DFT results

HSE06 run on CaMg30CrO32 [P4/mmm] finished: largest magnitude of the magnetisation integrated over one Cr-centred atomic sphere = 3.17 Bohr magnetons
r2SCAN run on monoclinic HfO₂, -2.4% [100] uniaxial strain finished: longest O bond length in the first coordination shell = 2.230 angstrom, average transverse strain = 0.559 %
r2SCAN run on monoclinic Ni₄Rh₃ [C2/m, #12] finished: magnetisation μ_0M = 0.84 T, spin polarization at the Fermi level = -52 %
PET-OMAD-S (machine-learned potential) run on NiAs-type BaO [P6₃/mmc, #194] finished: direction-averaged lattice contribution to the thermal conductivity at 300 K = 3.883 W/mK, phonon thermal conductivity perpendicular to the c-axis at 300 K = 3.439 W/mK, lattice thermal conductivity in the c direction at 300 K = 4.769 W/mK, isotropic average of the lattice thermal conductivity tensor at 300 K in the absence of isotopic disorder = 3.890 W/mK [lab value: BaO (Fm-3m): thermal conductivity = 3 W/(m K) (ceramic, 298 K)]
r²SCAN+rVV10 run on amorphous Hf36Ta33Si31 oxide (remark: a learned potential made the glass) finished: density = 6.42 g/cm^3
PBEsol run on rhombohedral In₃Ga₃Al₂As₈ [R3m, #160] finished: lowest zone-centre optic mode frequency (negative when imaginary) = 25.61 cm-1, direction-averaged lattice contribution to the thermal conductivity at 300 K = 12.59 W/mK, phonon thermal conductivity perpendicular to the c-axis at 300 K = 14.85 W/mK, lattice thermal conductivity in the c direction at 300 K = 8.061 W/mK, isotropic average of the lattice thermal conductivity tensor at 300 K in the absence of isotopic disorder = 12.66 W/mK
r2SCAN run on Ba6RhAu2O [P21/c] finished: formation energy per atom = -0.9 eV per atom
r²SCAN+rVV10 run on R-3m Ba3As2O8(0001) on Fm-3m ZrO2(111) finished: ideal work of separation = 0.330 J m⁻², shortest distance across the interface = 2.92 angstrom, interfacial dipole shift = -0.343 eV
RPA@r²SCAN run on rutile MgF₂ finished: formation energy per atom = -3.8 eV per atom [lab value: formation enthalpy = -1124.2 kJ/mol (298 K)]
r2SCAN run on monoclinic Ni₂Pt [C2/m, #12], (100) surface plane, a half layer of Ni termination above NiPt finished: directionally averaged tensile surface stress = 1.9 N/m
r²SCAN+rVV10 run on orthorhombic CdZnSe₂ [Pmn2₁, #31] finished: bulk elastic modulus = 60 GPa
r²SCAN with HSE06 band edges run on WO3 [Pbcn], W vacancy (remark: further charges may be stable) finished: zero-phonon transition energy for hole capture by the q = -1 defect = 1.45 eV, relaxation energy E_rel (hole capture, initial charge -1) = 0.93 eV, mean phonon energy of the q → q + 1 hole-capture transition with q = -1 = 51 meV, classical hole capture barrier (q = -1) = 0.07 eV
r2SCAN run on orthorhombic MnIr₄Ga₃ [Pmmm, #47] finished: formation energy per atom = -0.5 eV per atom
r2SCAN run on tetragonal CeIr₂Ge₂ [P4/nmm, #129] finished: interband ε_2 at 3 eV = 11, interband ε_2 at 5 eV = 8.9
r2SCAN run on orthorhombic SrCa₂Al₄ [Immm, #71] finished: R at λ = 450 nm = 49 %, R at λ = 550 nm = 57 %, R at λ = 633 nm = 64 %, R at λ = 650 nm = 63 %
r2SCAN run on tetragonal Sr₄Mg [I4/mmm, #139] finished: formation energy per atom = 0.0 eV per atom